Simulation summary

## Ac2TlGe2 (P4/mbm)
DFT (r2SCAN) results
cell volume V (10 atoms): 299.9 Å³

## CdBeSe2 (I-42d)
r²SCAN+rVV10 results
cell volume V: 350.4 Å³
number of atoms in the cell: 16

## As2SiWO8 (Pm)
rev-vdW-DF2 results
cell volume V (12 atoms): 177.1 Å³
volume per atom: 14.76 Å³

## LiO (P4_2/mnm)
DFT (r2SCAN) results
cell volume V: 76.85 Å³
number of atoms in the cell: 8

## ReBO4 (I4_1/amd)
DFT (r2SCAN) results
cell volume V: 211.2 Å³
number of formula units Z: 4

## 24R-SiC (R3m)
PET-OMAD-S+D3(BJ) (machine-learned potential) results
cell volume V (hexagonal axes): 487.9 Å³
number of formula units Z: 24

## LaAgRuO4 (P2_1/c)
DFT (r2SCAN) results
cell volume V: 380.0 Å³
number of atoms in the cell: 28

## CdHe2HfF6 (Fm-3m)
DFT (r2SCAN) results
cell volume V (40 atoms): 601.9 Å³

## Ca2UP2O10 (C2/m)
r²SCAN+D3(BJ) results
cell volume V: 379.3 Å³
number of formula units Z: 2

## Rb2AcPuS4 (P2/m)
r²SCAN+rVV10 results
cell volume V: 244.0 Å³
number of atoms in the cell: 8
volume per atom: 30.50 Å³

## TlInSe3 (R3m)
PBE+D3(BJ) results
cell volume V (hexagonal axes): 375.4 Å³
number of atoms in the cell: 15
volume per atom: 25.03 Å³

## magnesiochromite (MgCr2O4)
r²SCAN+U+rVV10 results
cell volume V (56 atoms): 577.4 Å³

## K2FeGe3Se8 (P2_1)
RPBE results
remark: it relaxed far from the starting structure
cell volume V: 1953 Å³
number of formula units Z: 4

## LiMgPO4 (Pnma)
DFT (r2SCAN) results
cell volume V (Z = 4): 278.9 Å³
volume per atom: 9.960 Å³

## SbO2 (P4_2/mnm)
DFT (PBEsol) results
cell volume V: 81.71 Å³
number of atoms in the cell: 6
volume per atom: 13.62 Å³

## CuIn4AlSe8 (P-42m)
hybrid DFT (HSE06) results
cell volume V: 387.8 Å³
number of atoms in the cell: 14

## Li4BaTe3 (P4/mmm)
HSEsol results
cell volume V (Z = 1): 204.0 Å³

## Rb3KI4 (Cmmm)
DFT (r2SCAN) results
cell volume V (16 atoms): 786.5 Å³
volume per atom: 49.16 Å³

## Ca2Cd3Cu2 (C2/m)
PET-OMat-S (machine-learned potential) results
cell volume V: 310.8 Å³
number of atoms in the cell: 14

## Ba2YNbO6 (Fm-3m)
MACE-MPA-0 (machine-learned potential) results
cell volume V (Z = 4): 626.9 Å³
volume per atom: 15.67 Å³

## TaNb2HfC3 (R3m)
MACE-MPA-0 (machine-learned potential) results
cell volume V (hexagonal axes): 270.3 Å³
number of atoms in the cell: 21

## CoTaO4 (C2/m)
r²SCAN+U results
cell volume V (24 atoms): 281.8 Å³

## InGaAl2Sb3As (Cm)
DFT (r2SCAN) results
cell volume V: 375.3 Å³
number of formula units Z: 2
volume per atom: 23.46 Å³

## HfTiN (P4/nmm)
WC results
cell volume V: 80.72 Å³
number of formula units Z: 2